Cu$_{37}$Ga$_9$Si$_6$ [P3] / r2SCAN, from the optical spectrum / plasma frequency of the Drude term: 4.90 eV
UReB3 [P63/mmc] / SevenNet-l3i5 (machine-learned potential) / wavenumber of the lowest-lying optical phonon at the Brillouin zone centre (negative if imaginary): 98.26 cm⁻¹
BeHg$_3$S$_4$ [I$\bar{4}$2m] / HSE06 + spin-orbit coupling / intrinsic electrical conductivity divided by the relaxation time at 900 K: 0.0014 ×10¹⁸ per Ω m s
FeGeNb [Pnma] / r2SCAN / average volume per atom: 14.8 Å³/atom